Simulation summary

Pd6BeSb2 (P-62m) by r2SCAN -> absolute value of the nuclear quadrupole coupling constant of antimony 145 MHz, highest ν_NQR(Sb) 43.5 MHz
SrCaMnS3 (Pnma) by r2SCAN -> absolute value of the nuclear quadrupole coupling constant of calcium 0.812 MHz, highest ν_NQR(Ca) 0.162 MHz, manganese electric field gradient (Vzz) -0.54 ×10²¹ V/m², Mn quadrupolar asymmetry parameter ηQ 0.86, absolute value of the nuclear quadrupole coupling constant of manganese 4.34 MHz, highest ν_NQR(Mn) 1.17 MHz